A (0001) film of NbAu₄ (thickness ≈ 12 Å, indexed as {111} in the underlying cubic cell) was studied in HSEsol, where its N(E) within ~0.2 eV of EF equals 0.377 states/eV per atom.
Within r2SCAN meta-GGA, BaSm2O4 [Pnma] is found to have a root-mean-square displacement of Ba along one axis at 298 K of 0.085 Å, a root-mean-square displacement of Sm along one axis at 298 K of 0.069 Å and a root-mean-square displacement of O along one axis at 298 K of 0.087 Å.
Within r2SCAN meta-GGA, cubic Cs₂Ba₂(CO₃)₃ [I2₁3] is found to have a mean onsite force constant of the cesium atoms of 38 N/m, a mean onsite force constant of the barium atoms of 103 N/m, a mean onsite force constant of the carbon atoms of 868 N/m and a mean onsite force constant of the oxygen atoms of 359 N/m.
triclinic TlRu₂(P₂O₇)₂ [P1̄] was studied in r2SCAN meta-GGA, where its E_above_hull equals 0.0 meV atom⁻¹, its atomisation energy per atom equals 5.14 eV/atom, its mass density equals 4.71 g/cm³ and its ΔEf with SOC equals -1.895 eV/atom.
Within r2SCAN meta-GGA, SrCoN [Pnma] is found to have an electric field gradient Vzz at Sr of -5.32 ×10²¹ V/m², a ηQ(Sr) of 0.30, a magnitude of e²qQ/h at the Sr site of 39.2 MHz, a highest Sr NQR frequency of 6.49 MHz, an electric field gradient Vzz at Co of -5.28 ×10²¹ V/m² and a ηQ(Co) of 0.07.
Within mTASK, NaTl3Br4 [Cmmm] (+2% uniaxial strain along [010]) is found to have a computed bandgap of 4.39 eV.
tetragonal GdCrO₄ [I4₁22] was studied in r2SCAN+U, where its C11 equals 222 GPa, its C12 equals 56.8 GPa, its C13 equals 87.9 GPa, its C33 equals 311 GPa, its C44 equals 47.0 GPa and its C66 equals 13.6 GPa.
triclinic C₁₁H₉N₅O₆ [P1̄] was studied in r2SCAN with spin–orbit coupling, where its magnitude of the valence-band spin splitting equals 0.00 meV, its VB spin-splitting coefficient α equals 0.00 eV Å, its spin splitting of the conduction band equals 0.00 meV and its spin-splitting strength α in the conduction band equals 0.00 eV Å.
F-43m ZnSe(110) on Pnma CaTiO3(001) was studied in r2SCAN+rVV10, where its work of separation per unit area equals 0.99 J m-2, its minimum interfacial distance equals 2.01 Å and its dipole-induced potential shift at the interface equals 1.51 eV.
orthorhombic SrAuAl₄ [Cmcm] was studied in r2SCAN meta-GGA, where its C11 equals 142 GPa, its C12 equals 34.0 GPa, its C13 equals 56.1 GPa, its C22 equals 161 GPa, its C23 equals 29.5 GPa and its C33 equals 114 GPa.
Within r2SCAN meta-GGA, hexagonal Ta₂Co₁₂P₇ [P6̄] is found to have a bare plasma frequency ωpl of 1.05 eV, a root mean square (RMS) electron velocity on the Fermi surface of 1.10 ×10⁵ m/s, a ρ0 × λ of 59.1 ×10⁻¹⁶ Ω m², a smallest intraband plasma frequency of 1.02 eV, a Drude plasma energy (maximum over directions) of 1.11 eV and a figure of merit ρλ along the optimal transport axis of 45.3 ×10⁻¹⁶ Ω m².
Within r2SCAN meta-GGA, trigonal HfMo₃Fe₈ [P3m1] is found to have an orbital-resolved DOS at EF for Hf 5d (eV⁻¹ per Hf atom) of 0.45, an orbital-resolved DOS at EF for Mo 4d (eV⁻¹ per Mo atom) of 0.87 and an orbital-resolved DOS at EF for Fe 3d (eV⁻¹ per Fe atom) of 0.47.